DFT results

formula, space group, theory, cell volume V [Å³], number of atoms in the cell
Sb2Te3, Pmma, r2SCAN+D4, 674.8, 20